Simulation summary

r2SCAN gives an a-Al0.5Sc0.5O1.09N0.27 gate dielectric on 4H-SiC (remark: a learned potential made the glass) a dielectric film density of 3.26 g/cm³ and an ion-clamped dielectric constant of the insulator of 3.79.